Calculated properties

Formula  Space group  System  Functional  Remark  Result
Y4Ni3ZrO14  R-3m  (0001) surface, no spin  r²SCAN+U  may be polar  surface energy σ 1.33 J m-2
Sr4HfZr3O12  P-1, No. 2  -  r²SCAN shifted to the HSE06 gap  -  589 nm refractive index for polarization 27° off the c-axis 2.01; index of refraction at 27° to the b-axis for a wavelength of 589 nm 2.01; real part of the refractive index for E ∥ a at 589 nm 2.02
Rh2CuSn  P4/mmm  -  r2SCAN meta-GGA  -  average Bader charge of Rh -0.52 e; average Bader charge of Cu 0.22 e; average Bader charge of Sn 0.82 e
NaBaPdF6  C2  -  HSE06 hybrid DFT  -  largest sphere-integrated Pd moment magnitude 0.62 Bohr magnetons; largest sphere-integrated F moment magnitude 0.11 Bohr magnetons
LaPd2Si2  I4/mmm, No. 139  -  r2SCAN meta-GGA  -  unscreened plasma energy of the conduction electrons 5.23 eV; minimum Drude plasma frequency over polarization directions 4.57 eV; energy of the lowest plasmon mode 14.33 eV; localised surface plasmon Q factor (−ε1/ε2) for 633 nm light 0.35; total solar absorptance of an opaque surface 42 %; daylight transmittance of a 10 nm film 44 %
Sc2Zr2Co2In5  P2/m, No. 10  -  r2SCAN meta-GGA  -  maximum local magnetic moment 1.06 Bohr magnetons; μ0M 0.00 T; absolute value of the spin polarization at EF 0.00 %; energy advantage of parallel spin alignment over the best alternative arrangement -21 meV per magnetic atom
Cu3Ni(OH)6Br2  R-3m  -  r²SCAN+U  -  spacing between the uppermost valence band and the next one of like spin 0.01 eV
MoFeNi14  P4/mmm, No. 123  -  r²SCAN+SOC  -  molybdenum orbital moment m_orb for S ∥ a 0.004 Bohr magnetons